With r2SCAN, we obtain for a-Fe$_{65}$B$_{25}$Si$_{10}$ (remark: a learned potential made the glass) a specific heat capacity in the harmonic approximation at 100 K of 0.234 J g⁻¹ K⁻¹, a specific heat capacity in the harmonic approximation at 150 K of 0.345 J g⁻¹ K⁻¹, a specific heat capacity in the harmonic approximation at 200 K of 0.417 J g⁻¹ K⁻¹, a specific heat capacity in the harmonic approximation at 250 K of 0.464 J g⁻¹ K⁻¹, a specific heat capacity in the harmonic approximation at 300 K of 0.496 J g⁻¹ K⁻¹ and a specific heat capacity in the harmonic approximation at 400 K of 0.534 J g⁻¹ K⁻¹. Calculations on amorphous C46Si46H8 at 2.660 g/cm³ with r2SCAN+rVV10 (remark: a learned potential made the glass) yield a specific heat capacity in the harmonic approximation at 100 K of 0.163 J g⁻¹ K⁻¹, a specific heat capacity in the harmonic approximation at 150 K of 0.338 J g⁻¹ K⁻¹, a specific heat capacity in the harmonic approximation at 200 K of 0.507 J g⁻¹ K⁻¹, a specific heat capacity in the harmonic approximation at 250 K of 0.653 J g⁻¹ K⁻¹, a specific heat capacity in the harmonic approximation at 300 K of 0.774 J g⁻¹ K⁻¹ and a specific heat capacity in the harmonic approximation at 400 K of 0.945 J g⁻¹ K⁻¹. With r2SCAN, we obtain for a-Zr$_{69}$Ca$_{19}$B$_{7}$P$_{5}$ (remark: a learned potential made the glass; the alloy has partly unmixed) a specific heat capacity in the harmonic approximation at 500 K of 0.334 J g⁻¹ K⁻¹ and a specific heat capacity in the harmonic approximation at 600 K of 0.336 J g⁻¹ K⁻¹. With r2SCAN+rVV10, we obtain for amorphous Si93Al7 oxynitride with 91% N (remark: a learned potential made the glass) a specific heat capacity in the harmonic approximation at 100 K of 0.160 J g⁻¹ K⁻¹, a specific heat capacity in the harmonic approximation at 150 K of 0.312 J g⁻¹ K⁻¹, a specific heat capacity in the harmonic approximation at 200 K of 0.455 J g⁻¹ K⁻¹, a specific heat capacity in the harmonic approximation at 250 K of 0.581 J g⁻¹ K⁻¹, a specific heat capacity in the harmonic approximation at 300 K of 0.689 J g⁻¹ K⁻¹ and a specific heat capacity in the harmonic approximation at 400 K of 0.850 J g⁻¹ K⁻¹. Calculations on non-crystalline Ni$_{50}$B$_{40}$W$_{10}$ with r2SCAN (remark: a learned potential made the glass) yield a specific heat capacity in the harmonic approximation at 100 K of 0.178 J g⁻¹ K⁻¹, a specific heat capacity in the harmonic approximation at 150 K of 0.258 J g⁻¹ K⁻¹, a specific heat capacity in the harmonic approximation at 200 K of 0.314 J g⁻¹ K⁻¹, a specific heat capacity in the harmonic approximation at 250 K of 0.354 J g⁻¹ K⁻¹, a specific heat capacity in the harmonic approximation at 300 K of 0.382 J g⁻¹ K⁻¹ and a specific heat capacity in the harmonic approximation at 400 K of 0.417 J g⁻¹ K⁻¹. Calculations on non-crystalline B$_{76}$N$_{24}$ (2.393 g/cc) with r2SCAN+rVV10 (remark: a learned potential made the glass) yield a specific heat capacity in the harmonic approximation at 100 K of 0.159 J g⁻¹ K⁻¹, a specific heat capacity in the harmonic approximation at 150 K of 0.369 J g⁻¹ K⁻¹, a specific heat capacity in the harmonic approximation at 200 K of 0.602 J g⁻¹ K⁻¹, a specific heat capacity in the harmonic approximation at 250 K of 0.824 J g⁻¹ K⁻¹, a specific heat capacity in the harmonic approximation at 300 K of 1.02 J g⁻¹ K⁻¹ and a specific heat capacity in the harmonic approximation at 400 K of 1.33 J g⁻¹ K⁻¹. With r2SCAN+rVV10, we obtain for non-crystalline Ge$_{16}$Te$_{42}$Se$_{29}$S$_{13}$ (remark: a learned potential made the glass) a specific heat capacity in the harmonic approximation at 500 K of 0.265 J g⁻¹ K⁻¹ and a specific heat capacity in the harmonic approximation at 600 K of 0.267 J g⁻¹ K⁻¹. With r2SCAN+rVV10, we obtain for non-crystalline Ge$_{28}$Sb$_{14}$Te$_{34}$Se$_{24}$ (remark: a learned potential made the glass) a specific heat capacity in the harmonic approximation at 100 K of 0.193 J g⁻¹ K⁻¹, a specific heat capacity in the harmonic approximation at 150 K of 0.220 J g⁻¹ K⁻¹, a specific heat capacity in the harmonic approximation at 200 K of 0.232 J g⁻¹ K⁻¹, a specific heat capacity in the harmonic approximation at 250 K of 0.238 J g⁻¹ K⁻¹, a specific heat capacity in the harmonic approximation at 300 K of 0.242 J g⁻¹ K⁻¹ and a specific heat capacity in the harmonic approximation at 400 K of 0.245 J g⁻¹ K⁻¹. Calculations on non-crystalline 58SiO$_{2}$–42MgO (mol%) with r2SCAN+rVV10 (remark: a learned potential made the glass) yield a specific heat capacity in the harmonic approximation at 100 K of 0.273 J g⁻¹ K⁻¹, a specific heat capacity in the harmonic approximation at 150 K of 0.445 J g⁻¹ K⁻¹, a specific heat capacity in the harmonic approximation at 200 K of 0.588 J g⁻¹ K⁻¹, a specific heat capacity in the harmonic approximation at 250 K of 0.702 J g⁻¹ K⁻¹, a specific heat capacity in the harmonic approximation at 300 K of 0.793 J g⁻¹ K⁻¹ and a specific heat capacity in the harmonic approximation at 400 K of 0.927 J g⁻¹ K⁻¹. Calculations on amorphous Fe66Nb20B14 with r2SCAN (remark: a learned potential made the glass) yield a specific heat capacity in the harmonic approximation at 100 K of 0.220 J g⁻¹ K⁻¹, a specific heat capacity in the harmonic approximation at 150 K of 0.299 J g⁻¹ K⁻¹, a specific heat capacity in the harmonic approximation at 200 K of 0.343 J g⁻¹ K⁻¹, a specific heat capacity in the harmonic approximation at 250 K of 0.370 J g⁻¹ K⁻¹, a specific heat capacity in the harmonic approximation at 300 K of 0.388 J g⁻¹ K⁻¹ and a specific heat capacity in the harmonic approximation at 400 K of 0.407 J g⁻¹ K⁻¹. With r2SCAN+rVV10, we obtain for amorphous Zn40Sn31Al19Ga10 oxide (remark: a learned potential made the glass) a specific heat capacity in the harmonic approximation at 500 K of 0.553 J g⁻¹ K⁻¹ and a specific heat capacity in the harmonic approximation at 600 K of 0.572 J g⁻¹ K⁻¹. With r2SCAN+rVV10, we obtain for amorphous B44N41H8C7 at 2.928 g/cm³ (remark: a learned potential made the glass; the glass is under strong stress) a specific heat capacity in the harmonic approximation at 500 K of 1.36 J g⁻¹ K⁻¹ and a specific heat capacity in the harmonic approximation at 600 K of 1.53 J g⁻¹ K⁻¹. Calculations on amorphous Zr47Hf29Y19Ti5 oxide with r2SCAN+rVV10 (remark: a learned potential made the glass) yield a specific heat capacity in the harmonic approximation at 500 K of 0.450 J g⁻¹ K⁻¹ and a specific heat capacity in the harmonic approximation at 600 K of 0.465 J g⁻¹ K⁻¹. With r2SCAN+rVV10, we obtain for non-crystalline 30.3La$_{2}$O$_{3}$–48.5TiO$_{2}$–21.2Ta$_{2}$O$_{5}$ (mol%) (remark: a learned potential made the glass) a specific heat capacity in the harmonic approximation at 100 K of 0.164 J g⁻¹ K⁻¹, a specific heat capacity in the harmonic approximation at 150 K of 0.239 J g⁻¹ K⁻¹, a specific heat capacity in the harmonic approximation at 200 K of 0.296 J g⁻¹ K⁻¹, a specific heat capacity in the harmonic approximation at 250 K of 0.338 J g⁻¹ K⁻¹, a specific heat capacity in the harmonic approximation at 300 K of 0.369 J g⁻¹ K⁻¹ and a specific heat capacity in the harmonic approximation at 400 K of 0.408 J g⁻¹ K⁻¹. Calculations on non-crystalline C$_{56}$H$_{28}$Si$_{11}$O$_{5}$ (1.690 g/cc) with r2SCAN+rVV10 (remark: a learned potential made the glass) yield a specific heat capacity in the harmonic approximation at 100 K of 0.254 J g⁻¹ K⁻¹, a specific heat capacity in the harmonic approximation at 150 K of 0.422 J g⁻¹ K⁻¹, a specific heat capacity in the harmonic approximation at 200 K of 0.588 J g⁻¹ K⁻¹, a specific heat capacity in the harmonic approximation at 250 K of 0.749 J g⁻¹ K⁻¹, a specific heat capacity in the harmonic approximation at 300 K of 0.900 J g⁻¹ K⁻¹ and a specific heat capacity in the harmonic approximation at 400 K of 1.16 J g⁻¹ K⁻¹. With r2SCAN+rVV10, we obtain for amorphous Si68Mg26B6 oxynitride with 45% N (remark: a learned potential made the glass) a specific heat capacity in the harmonic approximation at 500 K of 1.00 J g⁻¹ K⁻¹ and a specific heat capacity in the harmonic approximation at 600 K of 1.07 J g⁻¹ K⁻¹. With r2SCAN, we obtain for a-Ni$_{69}$La$_{25}$P$_{6}$ (remark: a learned potential made the glass) a specific heat capacity in the harmonic approximation at 100 K of 0.221 J g⁻¹ K⁻¹, a specific heat capacity in the harmonic approximation at 150 K of 0.266 J g⁻¹ K⁻¹, a specific heat capacity in the harmonic approximation at 200 K of 0.288 J g⁻¹ K⁻¹, a specific heat capacity in the harmonic approximation at 250 K of 0.300 J g⁻¹ K⁻¹, a specific heat capacity in the harmonic approximation at 300 K of 0.306 J g⁻¹ K⁻¹ and a specific heat capacity in the harmonic approximation at 400 K of 0.314 J g⁻¹ K⁻¹. With r2SCAN+rVV10, we obtain for non-crystalline Si$_{43}$N$_{31}$H$_{26}$ (1.986 g/cc) (remark: a learned potential made the glass) a specific heat capacity in the harmonic approximation at 500 K of 1.10 J g⁻¹ K⁻¹ and a specific heat capacity in the harmonic approximation at 600 K of 1.18 J g⁻¹ K⁻¹. With r2SCAN, we obtain for a-Mg$_{70}$Ag$_{15}$Cu$_{15}$ (remark: a learned potential made the glass) a specific heat capacity in the harmonic approximation at 500 K of 0.570 J g⁻¹ K⁻¹ and a specific heat capacity in the harmonic approximation at 600 K of 0.574 J g⁻¹ K⁻¹. With r2SCAN+rVV10, we obtain for amorphous La46Hf31Al23 oxide (remark: a learned potential made the glass) a specific heat capacity in the harmonic approximation at 100 K of 0.154 J g⁻¹ K⁻¹, a specific heat capacity in the harmonic approximation at 150 K of 0.222 J g⁻¹ K⁻¹, a specific heat capacity in the harmonic approximation at 200 K of 0.273 J g⁻¹ K⁻¹, a specific heat capacity in the harmonic approximation at 250 K of 0.311 J g⁻¹ K⁻¹, a specific heat capacity in the harmonic approximation at 300 K of 0.338 J g⁻¹ K⁻¹ and a specific heat capacity in the harmonic approximation at 400 K of 0.373 J g⁻¹ K⁻¹. With r2SCAN+rVV10, we obtain for non-crystalline C$_{70}$Si$_{24}$H$_{6}$ (2.014 g/cc) (remark: a learned potential made the glass) a specific heat capacity in the harmonic approximation at 500 K of 1.14 J g⁻¹ K⁻¹ and a specific heat capacity in the harmonic approximation at 600 K of 1.25 J g⁻¹ K⁻¹. Calculations on non-crystalline Si$_{0.67}$La$_{0.33}$O$_{0.937}$N$_{0.599}$ with r2SCAN+rVV10 (remark: a learned potential made the glass) yield a specific heat capacity in the harmonic approximation at 100 K of 0.182 J g⁻¹ K⁻¹, a specific heat capacity in the harmonic approximation at 150 K of 0.275 J g⁻¹ K⁻¹, a specific heat capacity in the harmonic approximation at 200 K of 0.352 J g⁻¹ K⁻¹, a specific heat capacity in the harmonic approximation at 250 K of 0.415 J g⁻¹ K⁻¹, a specific heat capacity in the harmonic approximation at 300 K of 0.467 J g⁻¹ K⁻¹ and a specific heat capacity in the harmonic approximation at 400 K of 0.543 J g⁻¹ K⁻¹. With r2SCAN+rVV10, we obtain for non-crystalline 82TiO$_{2}$–18BaO (mol%) (remark: a learned potential made the glass) a specific heat capacity in the harmonic approximation at 100 K of 0.225 J g⁻¹ K⁻¹, a specific heat capacity in the harmonic approximation at 150 K of 0.345 J g⁻¹ K⁻¹, a specific heat capacity in the harmonic approximation at 200 K of 0.439 J g⁻¹ K⁻¹, a specific heat capacity in the harmonic approximation at 250 K of 0.510 J g⁻¹ K⁻¹, a specific heat capacity in the harmonic approximation at 300 K of 0.562 J g⁻¹ K⁻¹ and a specific heat capacity in the harmonic approximation at 400 K of 0.630 J g⁻¹ K⁻¹. With r2SCAN+rVV10, we obtain for non-crystalline 90ZrO$_{2}$–10HfO$_{2}$ (mol%) (remark: a learned potential made the glass) a specific heat capacity in the harmonic approximation at 500 K of 0.508 J g⁻¹ K⁻¹ and a specific heat capacity in the harmonic approximation at 600 K of 0.524 J g⁻¹ K⁻¹.